At the r²SCAN level, orthorhombic NbO5V (space group Cmcm) shows a ΔEf of -2.72 eV per atom.

At the r²SCAN level, tetragonal B2CN (space group P-4m2) shows a crystallographic density Dx of 3.15 g/cm³, an energy relative to the most stable decomposition products of 325 meV/atom, an energy of cohesion of 6.60 eV per atom and a DOS at the Fermi level of 0.14 per eV per atom.

According to r2SCAN+rVV10, CuAl (space group R-3m) has a calculated band gap Eg of 0.00 eV. Experimentally, CuAl (body-centered orthorhombic) has a band gap of 0 eV (metallic, no gap).

According to r2SCAN+rVV10, Ba3AsI3 (space group R3c) has a crystallographic density Dx of 5.13 g/cm³, an energy relative to the most stable decomposition products of 7 meV/atom and an energy of cohesion of 3.91 eV per atom.

According to r2SCAN+rVV10, monoclinic B2O3 (space group C2) has an ε(0) of 3.7. Experimentally, B2O3 (amorphous) has a static permittivity of 3.2 (trace sodium oxide impurity).

According to GFN1-xTB (tight binding), tetragonal ordered AlP0.5As0.25Sb0.25 (space group I-4) has an isotropic shear modulus μ (Hill approximation) of 31.46 GPa, an E_VRH of 82.27 GPa, a second-order elastic constant C11 of 97.98 GPa, a second-order elastic constant C12 of 57.14 GPa, a second-order elastic constant C13 of 58.45 GPa and a second-order elastic constant C33 of 96.63 GPa.

According to r2SCAN, against HSE06's band edges, the point defect H_i in cubic FeH6Mg2 (space group Fm-3m) has a donor level of interstitial hydrogen below the conduction-band minimum of 0.92 eV, a defect acceptor level above the valence band edge of 3.34 eV and a depth of the deepest CTL from the closest band edge of 0.92 eV.

At the HSE level, tetragonal Ba2FeNbO6 (space group P4/mmm) (+1.6% (110) biaxial strain) shows a maximum site-projected spin moment of 4.233 μB.

At the SevenNet-l3i5 (machine-learned potential) level, L12 Co3Pt (at 15 gigapascals) (remark: without LO-TO splitting) shows an ω_max(Γ) of 259 cm⁻¹.

At the GGA-PBE level, tetragonal ordered AlP0.5As0.5 (space group P-4m2) shows a volume per atom of 22.2 Å^3/atom.

According to a calculation of effective masses (r2SCAN on HSE06's structure, without spin-orbit coupling), rhombohedral Ba2BiO6Sb (space group R-3) has an effective hole mass mh* along the direction of smallest mass of 0.81 m₀, a mh* along the heaviest direction of 0.83 m₀, an energy separation to the next band at the valence band maximum of 1.18 eV, a min[E_CB2(k) − E_CB1(k)] for k near the CBM (r2SCAN) of 2.23 eV and a smallest energy separation to the next band among states near the valence band maximum of 1.09 eV.

At the r²SCAN level, hexagonal Ba2BrNi2 (space group P-6m2) (remark: the magnetic order is undecided) shows a largest atomic magnetic moment of 0.40 μB, a spontaneous magnetization of 0.04 T, a modulus of the electron spin polarization P(EF) of 21 % and an energy gain of the FM state over the most stable alternative spin configuration of 0.0 meV per magnetic atom.

At the DFT-LDA level, L10 FeNi (space group P4/mmm) (initial structure: P4/mmm) shows an electronic density of states near the Fermi level (within about 0.2 eV) of 0.614 states/eV per atom, a mean carrier speed at the Fermi energy of 4.802 10⁵ m/s, an electron spin polarization in an energy window around EF of -43.05 % and a maximum site-projected spin moment of 2.667 μB. When Fe0.5Ni0.5 (alloy, Fm-3m) is measured, the ordered moment is 2.54 μB (single crystal, for Fe, 300 K, disordered, neutron scattering).

According to r2SCAN+rVV10, rhombohedral NaNbO3 (space group R3m) has a lowest optical phonon frequency of 92 cm⁻¹, a highest phonon frequency at Γ with the non-analytical term correction of 891 cm⁻¹ and a ν(Na) with the other atoms fixed of 134 cm⁻¹.

According to GGA-PBEsol, trigonal N3SrWZr (space group P3m1) (wavelength: 633, thickness: 10) has a chroma of 22, a solar absorptance αs (flat surface) of 51 %, a luminous transmittance T_lum at a film thickness of 10 nm of 30 % and an energy width of the hyperbolic regime of 0.00 eV.

At the r²SCAN level, Zr3Pt3Sb4 (space group I-43d) shows a crystallographic density Dx of 10.61 g/cm³, an energy relative to the most stable decomposition products of 64 meV/atom and an energy of cohesion of 5.34 eV per atom.